First-principles data

| compound | symmetry | case | theory | Sommerfeld coefficient γ [mJ/(mol K²)] |
|---|---|---|---|---|
| orthorhombic MgCo2Si | Immm | - | PBEsol+DMFT | 4.696 |
| WMo | Fd-3m | - | PBEsol+DMFT | 2.544 |
| cubic Ga4V | Im-3m | on the lattice of MnGa4 | PBEsol+DMFT | 12.725 |
| hexagonal ZnV4C2As | P-6m2 | +1.5% uniaxial strain along [11-20] | PBEsol+DMFT | 11.288 |
| hexagonal AlCr2TiC2 | P6_3/mmc | +2% uniaxial strain along [0001] | PBEsol+DMFT | 17.880 |
| orthorhombic WNb | Cmme | - | PBEsol+DMFT | 3.056 |
| tetragonal GaMoTa | I4mm | - | PBEsol+DMFT | 2.733 |
| tetragonal GaNi7As2 | I4/mmm | +1% biaxial strain in the (001) plane | PBEsol+DMFT | 15.55 |